PuCa2Na3O6 in C2/m by r2SCAN → energy above hull 0.0 meV/atom, cohesive energy 5.00 eV/atom, density 4.95 g/cm³, formation energy with spin-orbit coupling -2.723 eV/atom
CrB4 in Immm by PET-OMat-S (machine-learned potential) → formation energy -0.28 eV per atom
fluorite-type SrCl2 in Fm-3m, holes by r²SCAN + SOC → Seebeck coefficient at 600 K (doping 1e+18 per cm³) 761 μV/K, Seebeck coefficient at 600 K (doping 1e+19 per cm³) 563 μV/K, Seebeck coefficient at 600 K (doping 1e+20 per cm³) 366 μV/K, Seebeck coefficient at 600 K (doping 1e+21 per cm³) 179 μV/K
molybdenite (MoS2) in P6_3/mmc, N–O complex (N_S–O_S) by HSE06 (remark: N_S–O_S(0) has its parts in two layers) → binding energy (positive if they attract) (N_S(0) + O_S(0) → N_S–O_S(0)) 0.00 eV
Ba4CaPo5 in R-3m by r²SCAN+rVV10 → volume 43.3 Å³ per atom
PaScPb2O6 in C2/m by r2SCAN → electron effective mass 0.39 electron masses
BiEu2S4 in Pnma, (101) slab, S termination above Bi and Eu by r2SCAN → tensile surface stress averaged over directions 0.6 N/m
RhNbCa in P4/nmm by r²SCAN+rVV10 → resistivity times mean free path along worst axis 28.4 ×10⁻¹⁶ Ω m²
Li3As in P63/mmc by HSE06 + SOC → undoped Seebeck coefficient with scattering by density of states (600 K) -732 μV/K, undoped Seebeck coefficient with scattering by density of states (900 K) -550 μV/K
CuLaCa2Se4 in Cmcm by r²SCAN+rVV10 → distance to the next valence band 0.06 eV
ordered CuGaTe1.5Se0.5 in C2 by r²SCAN+rVV10 → lattice thermal conductivity in its best direction at 300 K by the Boltzmann equation in r2SCAN 10.37 W/(m K)
Lu4Te3S2O2 in C2 by PBEsol (remark: doubtful: the k-mesh, or the interpolation on it, may be too coarse) → median energy of the optical transitions 3.296 eV
C13H14BrCuN3O6 in P-1 by r²SCAN+rVV10 → magnetisation 0.032 T
Sc4Gd in I4/mmm by PBEsol (remark: not the ground state) → formation energy 0.05 eV per atom
InMg2Sr in P4/nmm by r2SCAN → width of hyperbolic range 0.05 eV, mean interband ε2 from 800 to 2500 nm 33
β-NbH by r2SCAN → width of hyperbolic range 0.00 eV, mean interband ε2 from 800 to 2500 nm 29
Eu5Sn3H in I4/mcm, 151Eu Mössbauer spectrum by r2SCAN → mean isomer shift against EuF3 -8.6 mm/s
Pt4AgSe8 in F-43m by r2SCAN (remark: metallic, and in good metals electrons carry most of the heat) → bulk over shear modulus 2.93, longitudinal sound speed 3.35 km/s, transverse sound speed 1.62 km/s, mean sound speed 1.82 km/s, Debye temperature 190 K, minimum lattice thermal conductivity 0.45 W/(m K)
NaTl3Pu2Se6 in C2/m by r²SCAN+rVV10 → energy above hull 7 meV/atom, cohesive energy 3.83 eV/atom, density 7.68 g/cm³, formation energy with spin-orbit coupling -1.154 eV/atom
SnGe2Sb2Te6 in R3m by r²SCAN+rVV10 → lowest optical phonon at the zone centre (negative if imaginary) 24.85 cm⁻¹
Cs3K2AuSb2 in R-3m by r²SCAN+rVV10 → electron density of states mass 0.89 m_e, effective density of conduction states at 300 K 2.1e+19 per cm³, distance to the next conduction band 0.00 eV, hole mass 1.4 m_e, hole density of states mass 4.0 m_e, effective density of valence states at 300 K 2e+20 per cm³
NiLaO3 in Pnma by r²SCAN+U → states at the Fermi level per eV per atom of its element (La 5d) 0.006, states at the Fermi level per eV per atom of its element (La 4f) 0.004, states at the Fermi level per eV per atom of its element (Ni 3d) 0.17, states at the Fermi level per eV per atom of its element (O 2p) 0.14
tetragonal PbTeO3, O vacancy (V_O), Wyckoff position 4a (0.12, 0.48, 0.6) by r²SCAN with HSE06 band edges → transition level above valence band (+2/0) 2.17 eV, transition level below conduction band (+2/0) 1.65 eV, transition level above valence band (0/-2) 2.90 eV, transition level below conduction band (0/-2) 0.92 eV
Ba2Sr2Bi2O in I4/mmm by r²SCAN+rVV10 → field gradient Vzz (O) 2.43 ×10²¹ V/m², field gradient's asymmetry (O) 0.00, quadrupole coupling size (O) 1.51 MHz, highest NQR line (O) 0.452 MHz
Ag2MgGeS4 in I-4, S vacancy by r²SCAN with HSE06 band edges (remark: further charges may be stable) → transition level above valence band (+2/0) 0.73 eV, transition level below conduction band (+2/0) 1.69 eV
amorphous Si40N40O20 (at.%), C-for-O substitution (C_O), site-averaged, EF at VBM, referenced to graphite and molecular O2 by r2SCAN (remark: the same calculation in HSE06 failed its lab check in oxides; a learned potential made the glass) → formation energy (charge +2) 7.64 eV, formation energy (charge +1) 7.39 eV, formation energy (charge 0) 7.97 eV, formation energy (charge -1) 9.44 eV, formation energy (charge -2) 11.93 eV
Ag2SnTe2S in Cmc21, Al on Sn's site, in the growth that favours it most by r²SCAN+rVV10 with HSE06 band edges (remark: further charges may be stable) → formation energy with Fermi level in mid gap 0.79 eV
SrSbS2F in P-1, Li-for-Sr substitution (Li_Sr), atomic position 2i: 0.23, 0.48, 0.11 by r²SCAN+rVV10 with HSE06 band edges (remark: further charges may be stable) → emission width at 300 K (electron capture at charge 0) 0.47 eV
CoPbLiH6 in P3m1 by LDA → calculated band gap 1.50 eV
V2ZnNa2O7 in P-42_1m, holes by HSE06 + SOC → Seebeck coefficient at 300 K (doping 1e+18 per cm³) 688 μV/K, Seebeck coefficient at 300 K (doping 1e+19 per cm³) 489 μV/K, Seebeck coefficient at 300 K (doping 1e+20 per cm³) 292 μV/K, Seebeck coefficient at 300 K (doping 1e+21 per cm³) 111 μV/K
PbS(110) (Fm-3m) on Cu2O(110) (Pn-3m) by r²SCAN+rVV10 with HSE06 band edges → conduction offset (film less substrate) -1.33 eV
Zn2HgSe3 in Fdd2 by r²SCANh → volume 24.7 Å³ per atom